GGA-PBEsol gives tetragonal Mn-Ir-Co-Al compound MnIrCoAl [P4_2/mmc] (remark: another spin order may be lower) a magnetic moment of 4.02 μB per formula unit.
HSE06 predicts that tetragonal lanthanum manganese oxide (La3Mn2O7) [I4/mmm] (remark: another spin order may be lower) has a magnetic moment of 8.98 μB per formula unit.
r²SCAN gives cubic Ir-Sn compound IrSn2 [Fm-3m] a magnetic moment of 0.00 μB per formula unit.
LAK predicts that cubic strontium manganese niobium oxide (Sr2MnNbO6) [Fm-3m] (remark: another spin order may be lower) has a magnetic moment of 4.0 μB per formula unit.
r²SCAN predicts that tetragonal Nb-Ni compound Nb2Ni [I4/mcm] has a magnetic moment of 0.00 μB per formula unit.
LAK predicts that tetragonal MgBeSi2P4 [I-4] has a magnetic moment of 0.00 μB per formula unit.
r²SCAN gives La3Nb3O11 [Pnnn] a magnetic moment of 0.00 μB per formula unit.
r²SCAN+U predicts that La2CuFeO6 [R-3] has a magnetic moment of 3.0 μB per formula unit.
r²SCAN+U gives triclinic Li5Cu6(P2O7)4 [P-1] (remark: the magnetic order is undecided) a magnetic moment of 5.00 μB per formula unit.
r²SCAN gives Bi4V2O11 [P21/c] a magnetic moment of 0.00 μB per formula unit.
HSE06 predicts that Lu2WO6 [P2/c] has a magnetic moment of 0.00 μB per formula unit.
HSEsol gives CaSiTeO6 [P312] a magnetic moment of 0.00 μB per formula unit.
GGA-PBEsol predicts that tetragonal Fe-Pt-Pd compound FePt6Pd [P4/mmm] has a magnetic moment of 4.55 μB per formula unit.
PBE+U gives orthorhombic chromium vanadium oxide (Cr4V2O13) [Fmmm] (remark: another spin order may be lower) a magnetic moment of 8.00 μB per formula unit.
vdW-DF-cx gives tetragonal Pt-Co-Pd compound PtCo2Pd [P4mm] (remark: another spin order may be lower) a magnetic moment of 4.06 μB per formula unit.
rev-vdW-DF2 gives rhombohedral potassium terbium sulfide (KTbS2) [R-3m] (remark: 4f moments left out) a magnetic moment of 0.00 μB per formula unit.
GGA-PBEsol predicts that Co5Cu3 [R-3m] (remark: another spin order may be lower) has a magnetic moment of 8.36 μB per formula unit.
GGA-PBEsol predicts that rhombohedral lanthanum vanadium nickel oxide (La2VNiO6) [R-3] (remark: not the ground state) has a magnetic moment of 2.39 μB per formula unit.
HSE06 predicts that cubic copper iron selenide (Cu3FeSe4) [P-43m] has a magnetic moment of 3.00 μB per formula unit.
r²SCAN predicts that orthorhombic lithium beryllium oxide (Li2BeO2) [Fdd2] has a magnetic moment of 0.00 μB per formula unit.
r²SCAN predicts that Ca7LaPt2 [C2] has a magnetic moment of 0.00 μB per formula unit.
HSE03 predicts that L12 CrPd3 [Pm-3m] has a magnetic moment of 0.42 μB per formula unit.
r²SCAN gives monoclinic titanium iron sulfide (Ti2Fe3S4) [Cm] (remark: doubtful; another spin order may be lower) a magnetic moment of 7.95 μB per formula unit.
r²SCAN predicts that tetragonal barium calcium zirconium oxide (Ba4CaZr5O15) [P4/mmm] has a magnetic moment of 0.00 μB per formula unit.